DFT results

K2B2S7 (No. 15) by r2SCAN → C46 -0.2 GPa
Hf3Ni4Bi2Sb2 (No. 121) by r2SCAN → n(Hf 5d) per atom summed over filled states 3.1, centre of gravity of the occupied Hf 5d states with respect to the top of the valence band -2.44 eV, n(Ni 3d) per atom summed over filled states 8.9, centre of gravity of the occupied Ni 3d states with respect to the top of the valence band -2.00 eV, n(Bi 6s) per atom summed over filled states 1.6, centre of gravity of the occupied Bi 6s states with respect to the top of the valence band -11.54 eV
W2Co5Rh (No. 38) by r2SCAN → average volume of tungsten atoms by Bader partitioning 13.5 Å³, average volume of cobalt atoms by Bader partitioning 10.9 Å³, average volume of rhodium atoms by Bader partitioning 14.6 Å³
Sr3Pt4Ga7 (C2/m) by r2SCAN → absorption cross section per unit volume of a small sphere in water from 400 to 700 nm 20 μm²/μm³, absorption cross section per unit volume of a small sphere in water from 700 to 1350 nm 4.2 μm²/μm³